1. AuNaSn [Pnma]: r²SCAN Au 5d PDOS per atom integrated over occupied states 9.7, normalized first moment of the occupied Au 5d projected density of states about E_F -4.87 eV, Sn 5s PDOS per atom integrated over occupied states 1.6, normalized first moment of the occupied Sn 5s projected density of states about E_F -7.33 eV, Sn 5p PDOS per atom integrated over occupied states 3.0, normalized first moment of the occupied Sn 5p projected density of states about E_F -2.86 eV
2. Mn3O14P4Sr [P2_1/c]: r2SCAN+U C44 47.3 GPa, C55 47.2 GPa, C66 47.3 GPa, C15 -3.6 GPa, C25 10.2 GPa, C35 7.0 GPa
3. Ga3Ir4Mn [Pmmm]: r²SCAN average Bader volume of Mn 9.3 Å³, average Bader volume of Ir 18.1 Å³, average Bader volume of Ga 9.7 Å³
4. a-Hf–Si–N–O (18.2 at.% Hf, 18.2 at.% Si, 18.2 at.% N and 45.5 at.% O), Si-on-O antisite defect, mean over sites: HSE (remark: this method missed its lab check in oxides; a learned potential made the glass) E_t − E_V, vertical transition 0 → +1 1.35 eV, vertical CTL (0 → +1) depth from the CBM 2.98 eV, E_t − E_V, vertical transition -1 → 0 2.03 eV, vertical CTL (-1 → 0) depth from the CBM 2.37 eV, E_t − E_V, vertical transition -2 → -1 2.38 eV, vertical CTL (-2 → -1) depth from the CBM 2.01 eV
5. Al3Ti2 [C2/m]: SevenNet-l3i5 (machine-learned potential) (remark: doubtful: it relaxed to a cell whose proportions differ from the given one's by over 8%) volume 16.0 A^3/atom
6. BiSi2Zr5 [I4/mcm]: r²SCAN E_f -0.78 eV atom⁻¹
7. KCa(NH2)3 [P21/c], (100) surface, ending in half a plane of H over half a plane of H and N: r²SCAN calculated surface gap 2.74 eV
8. SeF [P1]: r2SCAN + SOC energy separation of the spin-split valence bands 180 meV, spin splitting of the conduction band 7 meV, conduction-band spin-splitting coefficient α 0.15 eV Å